Simulation summary

DFT-r2SCAN run on LaScO3 (lanthanum scandate) (space group R-3c, No. 167) finished: unit-cell volume (hexagonal axes) = 400.7 Å³, number of atoms in the cell = 30
DFT-r2SCAN run on Na3TbHg2Pb2 (space group Fmmm, No. 69) finished: unit-cell volume (32 atoms) = 828.5 Å³, volume per atom = 25.89 Å³
PBE+D3(BJ) run on HfTe5 (hafnium pentatelluride) (space group Cmcm, No. 63) finished: unit-cell volume = 760.9 Å³, number of atoms in the cell = 24, volume per atom = 31.71 Å³
DFT-PBEsol run on Hf4NbC2N3 (space group I4mm) finished: unit-cell volume = 230.2 Å³, number of formula units Z = 2, volume per atom = 11.51 Å³
DFT-r2SCAN run on Mg2Pt3O6(OH)4 (space group R-3, No. 148) finished: unit-cell volume (hexagonal axes, 171 atoms) = 2396 Å³
DFT-r2SCAN run on Cs2K2Na4Te3Se (space group Pm) finished: unit-cell volume = 438.7 Å³, number of formula units Z = 1
rev-vdW-DF2 run on WIr3 (space group Pm-3m, No. 221) finished: unit-cell volume (4 atoms) = 58.41 Å³
DFT-r2SCAN run on LiMgPdSi (space group F-43m) finished: unit-cell volume = 227.4 Å³, number of formula units Z = 4
DFT-r2SCAN run on CsBrF2 (space group R-3m, No. 166) finished: unit-cell volume (hexagonal axes, Z = 3) = 283.7 Å³
DFT-r2SCAN run on MgGeF6 (space group R-3) finished: unit-cell volume (hexagonal axes) = 285.1 Å³, number of formula units Z = 3, volume per atom = 11.88 Å³
r2SCAN+rVV10 run on La4AuPTe2 (space group P2/m) finished: unit-cell volume = 249.7 Å³, number of formula units Z = 1
DFT-r2SCAN run on Nb3C2P (space group P63/mmc, No. 194) finished: unit-cell volume (Z = 2) = 153.1 Å³, volume per atom = 12.76 Å³